Calculated properties

[DFT (PBEsol)] trigonal indium gallium aluminum arsenide (In2Ga3AlAs6) (space group No. 156): average volume per atom = 24 Å3/atom
[DFT (PBEsol)] tetragonal calcium aluminum oxide (Ca12Al14O33) (space group No. 82): ΔEf = -3.1 eV/atom; vs measured: Ca12Al14O33 (I-43d): formation enthalpy -19430 kJ/mol (298 K)
[HSE06 hybrid DFT] orthorhombic zinc beryllium telluride (ZnBeTe2) (space group No. 31), (010) face, outermost layer ZnTe, subsurface BeTe, from the bulk band edges: CBM depth below vacuum = 2.9 eV
[r2SCAN meta-GGA] hexagonal manganese palladium silicide (MnPdSi) (space group No. 189), (10-10) face, outermost layer Mn, subsurface Si: scalar surface stress ½ Tr f (positive if tensile) = 1.2 N/m